DFT results

## tetragonal Ba₆CdAu (I4/mmm)
DFT (r2SCAN) results
ΔE_f: -0.3 eV per atom

## triclinic Be₂Sn₃Se₃S₃Cl₄ (P1̄)
DFT (r2SCAN) results
ΔE_f: -0.9 eV per atom

## hexagonal V₂RuN (P6₃/mmc)
DFT (r2SCAN) results
ΔE_f: -0.8 eV per atom

## Y10B2Br15 (P-1)
r2SCAN+rVV10 results
ΔE_f: -1.8 eV per atom